Compound  Symmetry  Case  Theory  Remark  Result
NaErS2  R-3m  600 K  r²SCAN  -  cubic anharmonic force as a percentage of the harmonic force at classical thermal displacements 28; 100 × τ_4ph⁻¹/τ_total⁻¹ for heat-carrying modes 16; percentage of κ_lat carried by phonon coherences 6
Y4Fe3Al16  P4/mmm  -  r²SCAN  -  shortest Fe–Al bond length 2.38 Å; minimum Al–Al interatomic distance 2.60 Å; shortest Y–Al bond length 3.02 Å
LaMg2TaN4  Pmn21  -  r²SCAN  -  static dielectric constant κ 12.8
SrPd3Au9  C2/m  -  r²SCAN  -  CIELAB lightness L* 78; color coordinate a* 2; b* value 4; C* 4
V3Zn  Pm-3n  -  HSE  without LO-TO splitting  ω_max(Γ) 264 cm-1
SrNbWO6  Pnma  -  r²SCAN  -  ρ 6.39 g/cm3; signed distance to the hull of all other phases (positive above) 44 meV atom⁻¹; cohesive energy (E_coh) 6.53 eV/atom; density of states at the Fermi level 0.12 per eV per atom
Cr3Si on F-terminated diamond(111)  -  -  r²SCAN  -  interface energy per unit area -2.66 J/m²
Pb8Te  I4/mmm  -  r²SCAN  -  electronic density of states N(EF) with SO coupling 0.55 per eV per atom
Li5InBr8  F-43m  -  r2SCAN+rVV10 shifted to the HSE06 gap  -  static index of refraction (electronic only) 1.84; optical permittivity ε_opt 3.37; real part of the complex refractive index at 589 nm 1.88; photon energy hν at the 1 per micron onset of direct absorption 3.40 eV; calculated absorption onset relative to the band gap 0.70 eV; photon energy hν at the 10 per micron onset of direct absorption 4.88 eV
Pt3Te4(0001)/InGaAs2(112) [zincblende (110)] interface  -  -  r2SCAN+rVV10  -  shortest distance across the interface 2.85 Å; interface dipole potential 0.12 eV
RbYIn2Br6  R3  (10-10) in-plane biaxial strain of +1.6%  SevenNet-l3i5 (machine-learned potential)  -  E_strain 0.166 meV atom⁻¹; avg. in-plane stress (+ = tension) 0.036 GPa
ZrPtGe(001)/Ca4Sb2O(001) interface  -  -  r2SCAN+rVV10 with HSE06 band edges  this method failed a lab check: a barrier's change between two metals on one substrate  φBn 0.61 eV; φBp 0.75 eV
Cs3InSb2  Ibam  -  HSE  -  calculated band gap 1.25 eV
Ti2CoZn  P4/mmm  -  r²SCAN  metallic, and in good metals electrons carry most of the heat  B/G 2.01; longitudinal wave speed cL 5.98 km s⁻¹; shear-wave speed cs 3.27 km s⁻¹; vm 3.65 km s⁻¹; T_Debye 447 K; glass limit of κ_lat 1.2 W/(m·K)
Ba2InO3Br  P4/nmm  at 300 K  r²SCAN  -  median phonon group velocity (heat-carrying modes, minimum-κ direction) 1.2 km s⁻¹; κ-weighted median phonon lifetime for transport along the least conductive direction 15 ps
TlHCO2  Pnna  vacancy on the Tl sublattice (V(Tl)), Δμ from equilibrium with the host's decomposition products  r2SCAN with HSE06 band edges  -  formation energy E_f of the defect with charge +1 for a Fermi level at the top of the valence band -0.63 eV; formation energy E_f of the defect with charge -1 for a Fermi level at the top of the valence band 2.90 eV
Sc3Mg  Immm  -  r²SCAN  -  mean Bader basin volume V_Bader of Sc 19.8 Å³; mean Bader basin volume V_Bader of Mg 30.0 Å³
Na3PaSn2S6  C2/m  -  r²SCAN  -  rms vibrational amplitude of sodium along a single axis at T = 298 K 0.158 Å; rms vibrational amplitude of protactinium along a single axis at T = 298 K 0.089 Å; rms vibrational amplitude of tin along a single axis at T = 298 K 0.145 Å; rms vibrational amplitude of sulfur along a single axis at T = 298 K 0.120 Å
KDySiS4  P21  -  r2SCAN shifted to the HSE06 gap  4f levels left out  photon energy hν at the 1 per micron onset of direct absorption 4.13 eV; calculated absorption onset relative to the band gap 0.25 eV; photon energy hν at the 10 per micron onset of direct absorption 4.56 eV; α at 589 nm (direct transitions only) 0.00 per μm; ideal PCE at 0.5 μm absorber thickness (direct transitions only) 0.0 %
La3Bi5O8I4Cl4  Pmm2  -  HSE  -  calculated Eg (direct) 3.07 eV
CoAlSi  P21/m  pressure: 3 GPa  MS-B86bl  -  calculated band gap 0.00 eV
Tb3Co4Sn13  Pm-3n  -  r²SCAN  -  electron occupation of the 5d subshell per terbium atom 2.3; DOS-weighted average of E − EF over occupied Tb 5d states -2.90 eV; electron occupation of the 3d subshell per cobalt atom 8.1; DOS-weighted average of E − EF over occupied Co 3d states -1.71 eV; electron occupation of the 5s subshell per tin atom 1.5; DOS-weighted average of E − EF over occupied Sn 5s states -7.33 eV
V2NiGa  P4/mmm  -  r²SCAN  -  d ln M/d ln V 3.83; bulk modulus under hydrostatic loading 155 GPa
Sr3Mn2TiO9  P-3m1  -  r2SCAN+U  -  rms vibrational amplitude of strontium along a single axis at T = 0 K 0.038 Å; rms vibrational amplitude of manganese along a single axis at T = 0 K 0.033 Å; rms vibrational amplitude of titanium along a single axis at T = 0 K 0.037 Å; rms vibrational amplitude of oxygen along a single axis at T = 0 K 0.057 Å
La3Rh7Pd2  R-3m  -  r²SCAN  -  electron occupation of the 4d subshell per palladium atom 9.2; DOS-weighted average of E − EF over occupied Pd 4d states -3.01 eV
PbMg3Br8  R-3m  -  r2SCAN+rVV10  -  in-plane (ab) hole effective mass 1.0 m_e; effective hole mass along the crystallographic c axis 4.9 m_e
AsSe2  C2  -  HSE06+SOC  -  electrical conductivity per relaxation time σ/τ of the undoped material in its most conductive direction at 900 K 0.00041 ×10¹⁸ per Ω m s; electrical conductivity divided by relaxation time (undoped, second-best conducting axis, 900 K) 0.00035 ×10¹⁸ per Ω m s; σ/τ (no doping, third principal direction, T = 900 K) 0.00012 ×10¹⁸ per Ω m s
Ba2Lu2S5  Ima2  -  r²SCAN  -  orientationally averaged effective hole mass (harmonic average) 0.500 m_e
MgPb3S3Se  R3m  (0001) in-plane biaxial strain of +4.5%  HSE  -  strong-absorption onset (α = 10 μm⁻¹) 2.363 eV; reflectivity at 589 nm 36.84 %; real part of the complex refractive index at 589 nm 4.081; imaginary refractive index (589 nm) 0.162; real part of the complex refractive index at 193 nm 1.051; imaginary refractive index (193 nm) 1.676
bixbyite Y2O3  -  Al substituting for Y (Al(Y)), 8a position with (x, y, z) = (0, 0, 0)  DD-RSH-CAM  -  trap level Et − Ev (+3/+2) 1.61 eV; trap depth Ec − Et (+3/+2) 5.45 eV; trap level Et − Ev (+2/0) 2.16 eV; trap depth Ec − Et (+2/0) 4.90 eV
amorphous GeO2  -  Ag on Ge's site, mean over sites  HSE  this method missed its lab check; a learned potential made the glass  vertical trap level above the valence band edge for q = -2 → -1 2.50 eV; Ec − E_vert(-2→-1) 2.72 eV
SrNb2O6  P21/c  -  r²SCAN  -  dω/dP of the highest-frequency phonon 2.6 cm-1/GPa; mode Grüneisen parameter γ(ω_max) 0.34; min. Grüneisen γ (modes ≥ 50 cm-1) -2.3; volumetric elastic modulus 118 GPa